PbZr3O4F6 (Fm-3m), at 600 K | DFT-r2SCAN | phonon thermal conductivity: 1.7 W m⁻¹ K⁻¹ | isotopically pure κph: 1.7 W m⁻¹ K⁻¹ | lattice contribution to the thermal conductivity with 100 nm grains: 1.6 W m⁻¹ K⁻¹ | lattice contribution to the thermal diffusivity: 0.51 mm²/s | ρc_v: 3.34 MJ/(m³ K) | mode-heat-capacity-weighted average anharmonic linewidth as a percentage of frequency: 5.1